Simulation summary

FeB-type hafnium monosilicide
functional: r²SCAN+SOC
remark: The undoped crystal's own electrons and holes change the coefficient by 10 μV/K or more up to 10²¹ per cm³ at 300 K, up to 10²¹ at 600 K and up to 10²¹ at 900 K, and the second set's often at heavier doping and lower temperature too. Those values, of which some even have their sign reversed, hang on the overlap, and on giving electrons and holes the same relaxation time. HSE06 gives these bands no gap
intrinsic thermopower at 300 K: -19 μV K⁻¹
intrinsic thermopower at 600 K: -27 μV K⁻¹
intrinsic thermopower at 900 K: -30 μV K⁻¹

AgIn3As2S2 in P-4m2, No. 115
functional: r²SCAN+SOC
remark: The undoped crystal's own electrons and holes change the coefficient by 10 μV/K or more up to 10¹⁸ per cm³ at 300 K, up to 10¹⁹ at 600 K and up to 10²⁰ at 900 K, and the second set's often at heavier doping and lower temperature too. Those values, of which some even have their sign reversed, hang on the gap, and on giving electrons and holes the same relaxation time. r2SCAN usually makes a gap too narrow
intrinsic Seebeck coefficient along the a axis at 300 K: -269 μV K⁻¹
intrinsic Seebeck coefficient along the a axis at 600 K: -136 μV K⁻¹
intrinsic Seebeck coefficient along the a axis at 900 K: -100 μV K⁻¹
Seebeck coefficient along c at zero doping and T = 300 K: -282 μV K⁻¹
Seebeck coefficient along c at zero doping and T = 600 K: -159 μV K⁻¹
Seebeck coefficient along c at zero doping and T = 900 K: -133 μV K⁻¹